Computed values

Ga4Au3La (space group P4/mmm) / r2SCAN+rVV10 / volume of the conventional unit cell (8 atoms): 159.5 Å³
Tl3LiK2I6 (space group C2/m) / r2SCAN+rVV10 / cell volume V (24 atoms): 950.9 Å³ / volume per atom: 39.62 Å³
Pd5Co3 (space group Cmmm) / r2SCAN+rVV10 / volume of the conventional unit cell: 216.6 Å³ / number of atoms in the cell: 16
AlSc5N6 (space group P-3m1) / PBEsol / volume of the unit cell (12 atoms): 128.1 Å³ / volume per atom: 10.67 Å³
VNbB4 (space group P6/mmm) / r2SCAN / unit cell volume (6 atoms): 51.00 Å³
wurtzite beryllium oxide / Tersoff (force field) / unit cell volume (4 atoms): 29.66 Å³
lanthanum yttrium oxide (space group P3m1) / PET-OMAD-S+D3(BJ) (machine-learned potential) / unit-cell volume (Z = 1): 72.67 Å³
WCr7Mg16N24 (space group Pm) / r2SCAN / unit cell volume: 568.8 Å³ / number of formula units Z: 1 / volume per atom: 11.85 Å³
WHfAg2O6 (space group R3) / HSE06 / unit cell volume (hexagonal axes): 416.1 Å³ / number of atoms in the cell: 30
SnPBr (space group Cm) / PBEsol / unit cell volume (Z = 8): 661.6 Å³
Au7AgCa2 (space group P-4m2) / r2SCAN / conventional cell volume (10 atoms): 212.0 Å³
L10 NiFe / PET-OMat-S (machine-learned potential) / unit cell volume (2 atoms): 22.39 Å³
Si2CGe (space group R3m) / PBE / cell volume V (hexagonal axes): 184.9 Å³ / number of formula units Z: 3
TiWO4 (space group Cmmm) / PBE / unit cell volume: 132.2 Å³ / number of atoms in the cell: 12
AgY2Mg (space group I-4m2) / PBEsol / volume of the unit cell: 790.6 Å³ / number of atoms in the cell: 32 / volume per atom: 24.71 Å³
CdZnSSe (space group R3m) / PET-OMat-S (machine-learned potential) / unit cell volume (hexagonal axes): 595.6 Å³ / number of formula units Z: 6 / volume per atom: 24.82 Å³
V5Ir (space group Cmmm) / rVV10 / cell volume (12 atoms): 163.7 Å³
Mo2Rh2Cu (space group I4mm) / PBE / cell volume V: 143.1 Å³ / number of atoms in the cell: 10
ordered NaMgP0.5As0.5 (space group P4mm) / PBEsol / cell volume V: 131.5 Å³ / number of atoms in the cell: 6
MnSmNaO4 (space group I4mm) / r2SCAN / volume of the unit cell: 161.3 Å³ / number of formula units Z: 2
AgNi2Sb4 (space group C2/m) / PBEsol / unit cell volume: 293.4 Å³ / number of formula units Z: 2
ZnCs2Ge3Se8 (space group P212121) / B3LYP (remark: it relaxed far from the starting structure) / conventional cell volume (Z = 4): 2056 Å³ / volume per atom: 36.71 Å³
fluorite-type ScH2 (space group Fm-3m) / r2SCAN / volume of the unit cell: 108.1 Å³ / number of atoms in the cell: 12 / volume per atom: 9.007 Å³
NbI5Br (space group Cm) / r2SCAN+rVV10 / unit-cell volume (Z = 2): 619.5 Å³ / volume per atom: 44.25 Å³